First-principles data

Formula	Space group	Case	Functional	Remark	Result	experiment
MgHf2Rh4Zn	R-3m	-	r2SCAN	-	energy of formation -0.90 eV/atom	-
Cu2GaSiSr	#44	-	r2SCAN	-	electrons per atom (filled shells, Cu 3d) 9.8; band centre from the Fermi level (filled shells, Cu 3d) -3.15 eV; electrons per atom (filled shells, Ga 4s) 1.3; band centre from the Fermi level (filled shells, Ga 4s) -6.53 eV; electrons per atom (filled shells, Ga 4p) 2.6; band centre from the Fermi level (filled shells, Ga 4p) -3.14 eV	-
lead tetrachloride	#15	at 3 GPa	PET-MAD-S 1.6+D3(BJ) (machine-learned potential)	-	volume 25.3 Å³/atom	-
yttrium aluminum garnet (YAG)	-	-	r2SCAN	-	highest phonon frequency 868 cm-1; mean phonon frequency 434 cm-1; Debye temperature of the mean phonon frequency 833 K; widest phonon gap 40 cm-1; zero point energy 80.8 meV/atom; isochoric specific heat at 298 K 0.584 J/(g K)	Debye temperature 754 K (cubic, single crystal)
MnRhPd6	C2/m	-	r2SCAN	-	elastic constant (C46) -1.1 GPa	-
Li2S2SeSn	#36	-	r2SCAN	doubtful	mean electron mass 0.52 m_e	-
Ag2SSe2Te	#9	holes	HSE06+SOC	-	highest power factor over relaxation time (300 K) 11 ×10¹⁰ W/(m K² s); highest power factor over relaxation time (600 K) 28 ×10¹⁰ W/(m K² s); highest power factor over relaxation time (900 K) 41 ×10¹⁰ W/(m K² s)	-
GaKSe2	#15	-	r2SCAN+rVV10	-	elastic constant (C46) 0.1 GPa	-
YSc4S4	C2/m	-	r2SCAN	-	nearest neighbours (Sc–S) 2.54 Å; nearest neighbours (Y–S) 2.68 Å	-
VY/HfO2 interface	-	-	r2SCAN	a learned potential made the glass	work function of the parted electrode 3.08 eV; unrelaxed work of separation 3.75 J/m²	-
CaAuZn4	Cmcm	-	r2SCAN	-	permittivity at 633 nm (ε1) -23; permittivity at 633 nm (ε2) 14	-
Fm-3m Al(100) on P4/nmm BiOF(001)	-	-	r2SCAN+rVV10	-	shortest distance across 1.83 Å; interface dipole 0.923 eV	-
GeOSe	#5	-	r2SCAN+rVV10	-	shear modulus 13.0 GPa; Young's modulus 32.2 GPa; Poisson ratio 0.24; density 4.20 g/cm³; hydrostatic bulk modulus 16.0 GPa; universal anisotropy index 8.6	-
ZrPt12In3	P4/mmm	-	r2SCAN	-	energy of formation -0.63 eV/atom	-
Bi2MnO6Zn	#99	-	r2SCAN+U shifted to the HSE06 gap	-	calculated onset above band gap 0.56 eV; onset of direct absorption at 10 per μm 3.07 eV; direct absorption at 589 nm 0.069 per μm; efficiency of an ideal solar cell 0.5 μm thick by direct absorption 12.5 %	-
CoMoRu2	#25	-	HSE06	-	energy of formation 0.21 eV/atom	-
Ba4O3F2	C2/m	-	r2SCAN	-	mean Bader charge (Ba) 1.54 e; mean Bader charge (O) -1.47 e; mean Bader charge (F) -0.87 e	-
NaAgCdCl4	Imma	-	r2SCAN+rVV10	-	energy above hull 23 meV/atom; cohesive energy 2.95 eV/atom; density 3.72 g/cm³	-
O8Sr6Ti	#225	La dopant on a Sr site (La(Sr)), under the most favorable growth conditions for the defect	r2SCAN with HSE06 band edges	further charges may be stable; Its formation energy is below zero at every Fermi level, so either the crystal takes up this defect in bulk, or a competing phase that would limit it isn't listed	formation energy with Fermi level at valence band top (charge +2) -3.63 eV; formation energy with Fermi level at valence band top (charge +1) -3.84 eV; formation energy with Fermi level at valence band top (charge 0) -0.21 eV	-
MgNi2Sc3(110) surface	#123	6.7 Å thin film	HSE06	-	calculated band gap 0.00 eV	-
Mn3Si	I4/mmm	-	r2SCAN	-	energy of formation -0.28 eV/atom	Mn3Si (Fm-3m): formation enthalpy -137 kJ/mol (298 K)
O4SrV2	#63	-	r2SCAN	-	longitudinal speed of sound in a polycrystal 7.540 km/s; transverse speed of sound in a polycrystal 4.186 km/s; elastic Debye temperature 620.0 K	-
CsNa2O6RbTi2	#38	uniaxial strain ∥ [100]: +3.6%, transverse dimensions constant	r2SCAN+D3(BJ)	-	calculated smallest direct gap 4.039 eV	-
AgCa2Ni2	#71	-	r2SCAN	-	permittivity at 633 nm (ε1) -1.1; permittivity at 633 nm (ε2) 15	-
LiTlS	P3m1	-	PBEsol	-	static permittivity 15.4	-
HfK2Pu2Te6	#12	-	r2SCAN+rVV10	-	sizes of spin moments (with spin-orbit coupling, Pu) 4.78 μB	-
Pd4Zn3In2	C2/m	-	r2SCAN	-	plasma frequency 6.93 eV; rms Fermi velocity 10.4 ×10⁵ m/s; resistivity times mean free path 11.1 ×10⁻¹⁶ Ω m²; lowest plasma frequency 5.67 eV; highest plasma frequency 8.35 eV; resistivity times mean free path along best axis 7.80 ×10⁻¹⁶ Ω m²	-
TiW (110) [bcc (110)] on BeSe (110)	-	-	r2SCAN+rVV10	-	shortest distance across 2.41 Å; interface dipole 0.42 eV	-
B2Nb5Si	#140	-	r2SCAN	-	field gradient Vzz (Si) 1.24 ×10²¹ V/m²; field gradient's asymmetry (Si) 0.00; field gradient Vzz (B) 0.58 ×10²¹ V/m²; field gradient's asymmetry (B) 0.28; quadrupole coupling size (B) 0.566 MHz; highest NQR line (B) 0.287 MHz	-
HfZrO4	Pc	Al on Zr's site next to Al on Zr's site, an ordered alloy	HSE06	the host may rearrange around Al_Zr–Al_Zr(0); shallow levels aren't counted	highest stable charge 0 e	-
V2WMo	F-43m	-	r2SCAN	-	bulk modulus 245 GPa	-
IrNiPb4	#123	-	HISS	-	lowest optical phonon at the zone centre (negative if imaginary) 40.16 cm⁻¹	-